Calculated properties

| Formula | Space group | Method | V/N [Å³ per atom] |
|---|---|---|---|
| NaBrF6 | C2/m, #12 | r2SCAN+rVV10 | 13.8 |
| radium lanthanum protactinium oxide Ra2LaPaO6 | C2/m, #12 | r2SCAN meta-GGA | 18.5 |